Calculated properties

Task: estimate the r2SCAN result for PtMg [R-3m, #166].
Answer: volume of the conventional unit cell (hexagonal axes, Z = 3) 96.21 Å³ and volume per atom 16.04 Å³

Q: What does PBE+D3(BJ) give for SnSSe [P63mc, #186]?
A: The volume of the conventional unit cell is 143.1 Å³, the number of formula units Z is 2 and the volume per atom is 23.85 Å³.

Task: estimate the r2SCAN+rVV10 result for LaBiTe3 [C2/m].
Answer: volume of the conventional unit cell (Z = 4) 699.0 Å³

Task: estimate the SevenNet-0 (machine-learned potential) result for LiCuSc2Se4 [I-42m].
Answer: volume of the conventional unit cell 416.3 Å³, number of atoms in the cell 16 and volume per atom 26.02 Å³

Q: What does r2SCAN give for W2Ta3B12 [P6/mmm, #191]?
A: The volume of the conventional unit cell (Z = 1) is 155.6 Å³ and the volume per atom is 9.150 Å³.

Task: estimate the PET-MAD-S 1.6 (machine-learned potential) result for 2H-Au.
Answer: volume of the conventional unit cell 35.74 Å³ and number of atoms in the cell 2

Q: What does PBEsol give for Zr2N2O [I4/mmm]?
A: The volume of the conventional unit cell (Z = 2) is 176.3 Å³.

Q: What does PET-OMat-S (machine-learned potential) give for VW2 [P-3m1]?
A: The volume of the conventional unit cell (3 atoms) is 45.80 Å³.

Q: What does PBEsol give for Ba6NiIn2 [P-62m]?
A: The volume of the conventional unit cell is 351.0 Å³, the number of formula units Z is 1 and the volume per atom is 39.00 Å³.

Q: What does HSEsol give for Zr3Ca4BaRb6O14 [C2, #5]?
A: The volume of the conventional unit cell (56 atoms) is 878.6 Å³.

Q: What does SevenNet-l3i5 (machine-learned potential) give for Ce2Co2Si3Ge3 [C2]?
A: The volume of the conventional unit cell is 339.3 Å³ and the number of atoms in the cell is 20.

Task: estimate the PBEsol result for Cu3IrRh2 [Amm2, #38].
Answer: volume of the conventional unit cell 152.2 Å³ and number of formula units Z 2

Q: What does r2SCAN give for CdCa2F6 [Immm, #71]?
A: The volume of the conventional unit cell is 239.4 Å³, the number of formula units Z is 2 and the volume per atom is 13.30 Å³.

Q: What does PBE give for perovskite-type Rh3YB [Pm-3m, #221]?
A: The volume of the conventional unit cell (Z = 1) is 74.67 Å³.

Task: estimate the PBEsol result for SiC [Fmmm].
Answer: volume of the conventional unit cell (Z = 8) 181.1 Å³

Q: What does MS0 give for AlCuAuHf [F-43m, #216]?
A: The volume of the conventional unit cell is 255.7 Å³ and the number of formula units Z is 4.

Task: estimate the PBE result for Fe4TeS7 [R3, #146].
Answer: volume of the conventional unit cell (hexagonal axes) 511.4 Å³ and number of formula units Z 3

Task: estimate the HISS result for Al5CoTa [P4/mmm, #123].
Answer: volume of the conventional unit cell 104.3 Å³ and number of formula units Z 1

Q: What does MACE-MPA-0 (machine-learned potential) give for Re4Cr3 [I4/mmm, #139]?
A: The volume of the conventional unit cell (Z = 2) is 189.7 Å³ and the volume per atom is 13.55 Å³.

Q: What does HSE06 give for AgNiCo [I4mm, #107] (remark: doubtful: the cell isn't fully relaxed)?
A: The volume of the conventional unit cell (Z = 2) is 84.00 Å³.

Q: What does HSE06+D3(BJ) give for AsNS2F6 [C2/m, #12]?
A: The volume of the conventional unit cell (20 atoms) is 320.3 Å³ and the volume per atom is 16.01 Å³.

Task: estimate the r2SCAN result for Al5B3C6 [Cm, #8].
Answer: volume of the conventional unit cell 334.9 Å³, number of atoms in the cell 28 and volume per atom 11.96 Å³

Q: What does r2SCAN give for L12 AuCu3 [Pm-3m]?
A: The volume of the conventional unit cell (4 atoms) is 52.84 Å³.

Q: What does PBEsol give for Cd2Hf [Fd-3m, #227]?
A: The volume of the conventional unit cell (Z = 8) is 484.2 Å³.